First-principles data

formula, space group, method, phonon cutoff frequency from r2SCAN [cm⁻¹], lowest r2SCAN phonon frequency at zone-boundary points q = G/2 (negative if imaginary) [cm⁻¹], "upper-to-lower edge frequency ratio of the lowest phonon band gap (r2SCAN, 1 if no gap)", harmonic ρc_v(298 K) from r2SCAN [MJ/(m³·K)]
Ti5Sn3O, P63/mcm, "r²SCAN, harmonic", 435, 56, 1, 2.281